{"formula": "TiWVC", "sg": "P63mc", "xc": "PBEsol", "mass per unit volume [g cm⁻³]": 9.541, "avg. NN distance rNN [Å]": 2.267, "unit-cell edge length a [Å]": 2.919, "c [Å]": 13.90, "mean V-site bond distance (CN = 12) [Å]": 2.856}
{"formula": "Sr2MnTeO6", "sg": "P21/c", "xc": "HSE06", "ΔHf [eV per atom]": -2.2}
{"formula": "IrBe2", "sg": "P4/nmm", "xc": "PBEsol", "volume per atom [Å^3/atom]": 10}
{"formula": "tetragonal AlB₂N₃", "sg": "I-4m2", "xc": "PET-OMat-S (machine-learned potential)", "volume per atom [Å^3/atom]": 7}
{"formula": "trigonal BaCu₂", "sg": "P-3m1", "xc": "r²SCAN", "mass per unit volume [g cm⁻³]": 4.56, "energy of cohesion [eV per atom]": 3.19}
{"formula": "orthorhombic In₂SiS₄", "sg": "I222", "xc": "HSE06", "calculated energy gap [eV]": 2.5}
{"formula": "rhombohedral ZrV₂H₃", "sg": "R-3", "xc": "r²SCAN", "remark": "the magnetic order is undecided", "magnetic moment [μ_B/atom]": 0.0}
{"formula": "hexagonal Ba₃Ga₅Si", "sg": "P-6m2", "xc": "r²SCAN", "mass per unit volume [g cm⁻³]": 5.16, "energy of cohesion [eV per atom]": 3.34, "N(EF) [per eV per atom]": 0.55}
{"formula": "cubic AgCd", "sg": "Pm-3m", "case": "+1.2% [111] uniaxial strain", "xc": "MS2", "density of states within about 0.2 eV of the Fermi energy [states/eV per atom]": 0.251, "Fermi velocity averaged over the Fermi surface [10⁵ m/s]": 15.33}
{"formula": "tetragonal NaPt₆Zn₄In", "sg": "I4/mmm", "xc": "r²SCAN", "ΔHf [eV per atom]": -0.6}
{"formula": "SrMgPd", "sg": "P4/nmm", "case": "wavelength: 800, thickness: 10", "xc": "PBEsol, for the best-conducting or the mean polarisation", "lowest plasmon energy (best-conducting or mean polarization) [eV]": 6.45}
{"formula": "monoclinic Rb₄RaPu₃O₁₂", "sg": "Cm", "xc": "r2SCAN+rVV10", "modulus of rigidity [GPa]": 20, "Young's modulus (Y) [GPa]": 54}